DFT results

CdP2 (space group Pna21), Se on P's site, site 4a at 0.01 0.73 0.15
functional: r²SCAN with HSE06 band edges
remark: further charges may be stable
(+/-) transition level above the valence band: 1.44 eV
(+/-) transition level below the conduction band: 0.67 eV

lead zirconate titanate 50/50 (Pb2ZrTiO6) (space group P4mm, #99), Pb antisite on the Zr site, at the allowed chemical potentials that minimize its formation energy
functional: r²SCAN with HSE06 band edges
E_f(q = +2, EF = E_VBM): 1.88 eV
E_f(q = -1, EF = E_VBM): 3.21 eV
E_f(q = -2, EF = E_VBM): 4.99 eV

C17H6F4I2N2O (space group P-1, #2)
functional: r²SCAN+rVV10
calculated direct band gap: 2.07 eV
calculated band-gap energy (incl. SOC): 1.93 eV

amorphous Zn55Sn21Ga13Al11 oxide
functional: r²SCAN+rVV10
remark: a learned potential made the glass
density: 5.593 g/cc
Young's modulus: 104.972 GPa
average cation coordination number: 4.661
average bond length: 1.979 Å
energy of formation: -1.861 eV/atom

Ag3Ge3P6Sn2 (space group I-43m, #217), Si-on-P substitution, at the allowed chemical potentials that minimize its formation energy
functional: r²SCAN with HSE06 band edges
E_f(q = 0, EF = E_VBM): 0.79 eV
E_f(q = -1, EF = E_VBM): 0.82 eV

Cl6Rb5Tl (space group C2/m, #12)
functional: r²SCAN+rVV10
E_hull: 10 meV atom⁻¹
cohesive energy of the solid: 3.29 eV/atom
density: 3.38 g/cc
energy of formation including the spin-orbit interaction: -2.079 eV/atom

BaO7Si2Zn2 (space group Cmcm, #63), Hg-on-Zn substitution, doped with 12.5% mercury
functional: DFT-HSE06
calculated largest spacing between adjacent energy levels near the Fermi level: 4.591 eV
calculated energy separation between the highest filled and lowest empty states: 4.591 eV

Al2SSe2 (space group Cm, #8)
functional: rVV10
remark: doubtful
conduction-band effective mass: 0.37 m0